K$_{2}$Ni$_{2}$O$_{3}$ in I2$_{1}$3, no. 199, ion: O, by: vacancy, directions: 3 | a learned potential (on structures that it relaxed and DFT didn't) | O vacancy migration barrier for 3D diffusion (machine-learning potential): 0.49 eV